Computed values

Within r2SCAN with HSE06 band edges, Tm on Sr's site in K2SrP4O12 (space group I-4) (in the growth that favours it most) (remark: further charges may be stable) is found to have a defect formation energy ΔHD,q (q = +1, EF = EV) of -3.78 eV.

CdInGaSe2Te2 (space group C2) was studied in AK13, where its mean electronic dielectric constant ε∞ equals 6.370 and its zero-frequency electronic refractive index (directional average) equals 2.524.

Y5Ru (space group C2/m) was studied in DFT-r2SCAN, where its mean atoms-in-molecules (AIM) basin volume for Y equals 27.1 Å^3 and its mean atoms-in-molecules (AIM) basin volume for Ru equals 37.9 Å^3.

Cs2Ba(O2)2 (space group I-42d) was studied in DFT-HSE06, where its theoretical band gap Eg equals 4.12 eV.